{"formula": "Sr2MgAg2", "sg": "C2/m, #12", "xc": "r2SCAN", "permittivity at 633 nm (ε1)": -12, "permittivity at 633 nm (ε2)": 8.4}
{"formula": "Cr5Rh6Cu", "sg": "Immm", "xc": "r2SCAN", "field gradient Vzz (Cu) [×10²¹ V/m²]": -0.86, "field gradient's asymmetry (Cu)": 0.93, "quadrupole coupling size (Cu) [MHz]": 4.55, "highest NQR line (Cu) [MHz]": 2.58}
{"formula": "La2Pt3AuAl4", "sg": "P-4m2", "case": "neutral Pt vacancy (5-fold site), 40-atom cell, from the pure elements", "xc": "r²SCAN+SOC", "remark": "doubtful: it includes the strain energy of another functional's geometry", "defect formation energy [eV]": 3.33}
{"formula": "SnS1−xSex (x = 0.625)", "sg": "Pnma, #62", "case": "random alloy", "xc": "HSE06", "calculated band gap [eV]": 1.10}
{"formula": "Si28.1Zr7.7Ca2.7O35.6N25.8 glass", "xc": "r²SCAN+rVV10", "remark": "a learned potential made the glass", "density [g/cm³]": 3.31}
{"formula": "KLaTeS", "sg": "R3m, #160", "xc": "r²SCAN+rVV10", "distance to the next valence band [eV]": 0.00}
{"formula": "LiTiO2(001)", "sg": "I4_1/amd, #141", "xc": "r2SCAN", "surface energy [J/m2]": 0.99}
{"formula": "LaPtAl", "sg": "P-6m2, #187", "xc": "r2SCAN", "shear modulus [GPa]": 14, "Young's modulus [GPa]": 40}
{"formula": "KCdCo2Cl8", "sg": "P-1, #2", "xc": "r²SCAN+U+rVV10", "electron mass (at 11° from c) [m_e]": 9.4, "electron mass (at 2° from the normal to the bc plane) [m_e]": 16, "electron mass (at 27° from the normal to the ac plane) [m_e]": 24}
{"formula": "Zr3ZnN", "sg": "Cmcm, #63", "xc": "r2SCAN", "quadrupole coupling size (N) [MHz]": 0.127, "highest NQR line (N) [MHz]": 0.097}
{"formula": "HoSCl", "sg": "Pmmn, #59", "xc": "r²SCAN+rVV10", "remark": "4f levels left out", "energy above hull [meV/atom]": 11, "density [g/cm³]": 4.95}
{"formula": "YRuIr2B", "sg": "P4/mmm, #123", "xc": "r2SCAN", "unscreened plasma energy of free electrons [eV]": 4.36, "least unscreened plasma energy over polarisations [eV]": 4.05, "lowest plasmon [eV]": 13.82, "sunlight absorbed by an opaque piece [%]": 50, "daylight through a 10 nm film [%]": 21, "width of hyperbolic range [eV]": 0.00}
{"formula": "La6CoGa2", "sg": "P-62m, #189", "xc": "r2SCAN", "volume [Å³/atom]": 28.5}
{"formula": "TiHf2", "sg": "Cmmm", "xc": "PBEsol+DMFT", "remark": "doubtful: differences from other cells or methods may come from unequal k-meshes, smearings or other settings", "mass enhancement of the quasiparticles": 1.154}
{"formula": "Na2PdS2", "sg": "Cmc2_1, #36", "xc": "HSE06", "calculated band gap [eV]": 2.08}
{"formula": "BaGa2UCl8", "sg": "Pmmm, #47", "xc": "HSE06", "calculated band gap [eV]": 2.07}